r²SCAN predicts that LaCaON (R3m) has an electron density-of-states effective mass of 1.5 m_0, an electron effective density of states (Nc) at room temperature of 4.8e+19 cm^-3, an energy difference between the first and second conduction bands of 2.53 eV, a hole mass of 8.4 m_0, a valence-band density-of-states effective mass of 23 m_0 and a NV (300 K) of 2.7e+21 cm^-3.

r²SCAN gives TiPuO3Cl (C2/m) an electron density-of-states effective mass of 5.3 m_0, an electron effective density of states (Nc) at room temperature of 3.1e+20 cm^-3, an energy separation to the next conduction band of the same spin of 0.01 eV, an energy offset to the CBM of the other spin channel of 0.16 eV, a hole mass of 37 m_0 and a valence-band density-of-states effective mass of 13 m_0.

r²SCAN gives Os3TiRb2O12 (C2) an electron density-of-states effective mass of 2.6 m_0, an electron effective density of states (Nc) at room temperature of 1e+20 cm^-3, an energy separation to the next conduction band of the same spin of 0.16 eV, an energy offset to the CBM of the other spin channel of 0.11 eV, a hole mass of 5.3 m_0 and a valence-band density-of-states effective mass of 4.6 m_0.

r²SCAN gives NiSrOS (P4/nmm) an electron density-of-states effective mass of 3.5 m_0, an electron effective density of states (Nc) at room temperature of 1.6e+20 cm^-3, an energy separation to the next conduction band of the same spin of 0.48 eV, a hole mass of 1.3 m_0, a valence-band density-of-states effective mass of 2.0 m_0 and a NV (300 K) of 7.2e+19 cm^-3.